| crystal | symmetry | method | unit cell volume [Å³] | number of atoms in the cell |
|---|---|---|---|---|
| ErNiBC | P4/nmm | DFT-r2SCAN | 93.68 | 8 |